DFT results

compound; symmetry; case; functional; electronic heat capacity coefficient γ [mJ/(mol K²)]; observed
monoclinic CoAgTe₄; P2/m; under an applied pressure of 1.5 GPa; PBEsol+DMFT; 7.488; -
Pt4Ni5; C2/m; -; PBEsol+DMFT; 82.746; -
orthorhombic NbCoTe₂; Cmce; 2D sheet, number of layers: 1; PBEsol+DMFT; 8.732; -
rhombohedral Sc₄CoZnAl₂; R3̄m; -; PBEsol+DMFT; 14.752; -
tetragonal NbW₇; P4/mmm; -; PBEsol+DMFT; 7.264; -
TaNb3Se2; P4mm; -; PBEsol+DMFT; 9.390; -
Sc3NiZn2; P-3m1; -; PBEsol+DMFT; 10.404; -
tetragonal Co₃Pt₅; P4/mmm; -; PBEsol+DMFT; 131.60; -
tetragonal Hf₂Ti₂O; P4/mmm; -; PBEsol+DMFT; 9.985; -
orthorhombic VNiSi; Pnma; -; PBEsol+DMFT; 7.947; -
orthorhombic ScFeC₂; Amm2; biaxially strained by +1.6% in the (001) plane, cell otherwise fixed; PBEsol+DMFT; 14.576; -
hexagonal FeSi (iron monosilicide); P6₃/mmc; -; PBEsol+DMFT; 8.028; FeSi (cubic, P213): Sommerfeld coefficient = 5.1 mJ/(mol K²) (linear term below 0.1 K, from defect-induced carriers)
tetragonal ordered Na₀.₅Li₀.₅BaNb₂O₆; I4/mmm; under an applied pressure of 6 GPa; PBEsol+DMFT; 5.92; -
monoclinic CuV₂Se₆; C2/m; -; PBEsol+DMFT; 13.851; -
hexagonal Ti₆AgSn; P6̄m2; -; PBEsol+DMFT; 26.960; -
trigonal RuPd₃Co₂; P3m1; -; PBEsol+DMFT; 86.88; -
rhombohedral Ta₃V₃Si₂; R32; -; PBEsol+DMFT; 38.672; -
Co4NiAg3; R-3m; on the lattice of Co4NiCu3; PBEsol+DMFT; 125.04; -
tetragonal Pt₃Ni₂Au; P4/mmm; under an applied pressure of 5 GPa; PBEsol+DMFT; 37.686; -
tetragonal FeAlPb; I4mm; -; PBEsol+DMFT; 51.60; -
orthorhombic VNi₂; Cmcm; -; PBEsol+DMFT; 15.525; -
tetragonal Nb₃Fe₂Ni; I4/mmm; -; PBEsol+DMFT; 43.344; -
tetragonal NiAl₄Sn; P4/mmm; -; PBEsol+DMFT; 4.656; -
tetragonal La₄Co₃PdGe₄N₄; I4̄2m; -; PBEsol+DMFT; 16.90; -